Calculated properties

When monoclinic InGa₃N₄ (Cm) (at T = 300 K) is calculated with r²SCAN, the median free path (heat carriers) is 310 nm, the median speed (heat carriers) is 3.4 km/s and the median lifetime (heat carriers) is 82 ps.

We ran r²SCAN on monoclinic YAsP₄ (P2₁/m) (at T = 300 K) and found that its median free path (heat carriers) is 73 nm, its median speed (heat carriers) is 3.0 km/s and its median lifetime (heat carriers) is 21 ps.

When AuSc3O6 (P-1) (at 600 K) is calculated with r²SCAN, the median free path (heat carriers) is 15 nm, the median speed (heat carriers) is 3.4 km/s and the median lifetime (heat carriers) is 4.5 ps.

We ran r²SCAN+rVV10 on BaErAgSe3 (Cmcm) (at 300 K) and found that its median free path (heat carriers) is 25 nm, its median speed (heat carriers) is 1.8 km/s and its median lifetime (heat carriers) is 12 ps.

When Ba3Y2Cu2PtO10 (C2/m) (at 300 K) is calculated with r²SCAN, the median free path (heat carriers) is 29 nm, the median speed (heat carriers) is 2.4 km/s and the median lifetime (heat carriers) is 10 ps.

When trigonal Y₆MnSn₂S₁₄ (P3) (at T = 300 K) is calculated with r²SCAN, the median free path (heat carriers) is 24 nm, the median speed (heat carriers) is 2.4 km/s and the median lifetime (heat carriers) is 9.0 ps.

We ran r²SCAN on triclinic CuTa₂O₆ (copper(II) tantalate) (P1̄) (at T = 600 K) and found that its median free path (heat carriers) is 16 nm, its median speed (heat carriers) is 2.6 km/s and its median lifetime (heat carriers) is 6.0 ps.

We ran r²SCAN on orthorhombic MgZnO₂ (Pmc2₁) (at T = 300 K) and found that its median free path (heat carriers) is 110 nm, its median speed (heat carriers) is 3.2 km/s and its median lifetime (heat carriers) is 32 ps.

When tetragonal Cu₂BeGeTe₄ (I4̄) (at T = 300 K) is calculated with r²SCAN+rVV10, the median free path (heat carriers) is 170 nm, the median speed (heat carriers) is 2.0 km/s and the median lifetime (heat carriers) is 70 ps.

When triclinic FeIn₂TeSe₃ (P1) (at T = 300 K) is calculated with r²SCAN+rVV10, the median free path (heat carriers) is 57 nm, the median speed (heat carriers) is 1.8 km/s and the median lifetime (heat carriers) is 31 ps.

We ran r²SCAN on MgZnSi2O6 (C2/c) (at 600 K) and found that its median free path (heat carriers) is 10 nm, its median speed (heat carriers) is 3.7 km/s and its median lifetime (heat carriers) is 2.8 ps.

We ran r²SCAN on orthorhombic La₃ScO₆ (Cmc2₁) (at T = 600 K) and found that its median free path (heat carriers) is 14 nm, its median speed (heat carriers) is 2.6 km/s and its median lifetime (heat carriers) is 4.6 ps.